DFT-r2SCAN predicts that AgPd₂Co (P4/mmm, tetragonal) has an average imaginary part of the interband relative permittivity (800–2500 nm) of 54.